{"compound": "Sr6TaO8", "space_group": "Fm-3m", "method": "DFT-LDA", "unit cell volume (Z = 4) [Å³]": 980.6}
{"compound": "Ba2TiAs2", "space_group": "#72", "method": "r2SCAN+rVV10", "unit cell volume [Å³]": 607.8, "number of formula units Z": 4, "volume per atom [Å³]": 30.39}
{"compound": "AlGaO2", "space_group": "#44", "method": "MACE-MPA-0 (machine-learned potential)", "remark": "doubtful: it relaxed to a cell whose proportions differ from the given one's by over 8%", "unit cell volume [Å³]": 105.9, "number of atoms in the cell": 8, "volume per atom [Å³]": 13.24}
{"compound": "Mg2ScTiRh2Pt2", "space_group": "P-42m", "method": "PET-OMAD-S (machine-learned potential)", "unit-cell volume (Z = 2) [Å³]": 243.7, "volume per atom [Å³]": 15.23}
{"compound": "Mg3S2Te", "space_group": "#186", "method": "SevenNet-l3i5 (machine-learned potential)", "volume of the conventional unit cell [Å³]": 317.6, "number of atoms in the cell": 12, "volume per atom [Å³]": 26.47}
{"compound": "In2PAs", "space_group": "Pmn21", "method": "DFT-LDA", "cell volume V (8 atoms) [Å³]": 208.8, "volume per atom [Å³]": 26.09}
{"compound": "Sr5BiPO2", "space_group": "#8", "method": "r2SCAN meta-GGA", "cell volume (18 atoms) [Å³]": 502.7, "volume per atom [Å³]": 27.93}
{"compound": "NdMn3V4O12", "space_group": "#148", "method": "r2SCAN+U", "cell volume (hexagonal axes) [Å³]": 624.0, "number of atoms in the cell": 60}
{"compound": "NbHf3O8", "space_group": "#21", "method": "SevenNet-l3i5 (machine-learned potential)", "unit cell volume (Z = 2) [Å³]": 338.6}
{"compound": "Hf4TaN5", "space_group": "#139", "method": "r2SCAN meta-GGA", "unit cell volume [Å³]": 227.6, "number of atoms in the cell": 20}
{"compound": "ZnPb3O4", "space_group": "#38", "method": "DFT (PBEsol)", "remark": "doubtful: two programs disagree under PBEsol", "unit-cell volume (16 atoms) [Å³]": 307.6}
{"compound": "nickel disulfide", "space_group": "#62", "method": "DFT (PBE)", "cell volume [Å³]": 186.5, "number of formula units Z": 4, "volume per atom [Å³]": 15.54}
{"compound": "ZnMoPoO6", "space_group": "P21212", "method": "r2SCAN+rVV10", "cell volume [Å³]": 233.8, "number of atoms in the cell": 18}
{"compound": "AcAlIrO6", "space_group": "P312", "method": "r2SCAN meta-GGA", "cell volume (Z = 1) [Å³]": 120.5, "volume per atom [Å³]": 13.39}
{"compound": "Co4PdAl5", "space_group": "#123", "method": "r2SCAN meta-GGA", "unit-cell volume [Å³]": 119.9, "number of atoms in the cell": 10}
{"compound": "Ta2W4Mo", "space_group": "#166", "method": "r2SCAN meta-GGA", "volume of the conventional unit cell (hexagonal axes, 21 atoms) [Å³]": 343.8}